First-principles data

r²SCAN predicts that LiNb2O5 [Cmcm, No. 63] has a volume of 12.5 Å³/atom.
r2SCAN+U and HSE06 predicts that Cu2NiO3 [Pmmn, No. 59] has a highest polar longitudinal frequency of 623 cm-1.
r²SCAN predicts that Sc3Ni2 [R-3] has a volume of 18.0 Å³/atom.
r²SCAN predicts that La3Pt2Al4 [C2/m, No. 12] has an absorption of a small sphere in water (400 to 700 nm) of 22 μm²/μm³ and an absorption of a small sphere in water (700 to 1350 nm) of 5.5 μm²/μm³.